Within r²SCAN, the Al_Hf-Ca_Hf complex in monoclinic HfO2 in P21/c is found to have a lowest energy found at a separation of 4.54 Å relative to the nearest-neighbor pair (charge state -3) of 0.24 eV.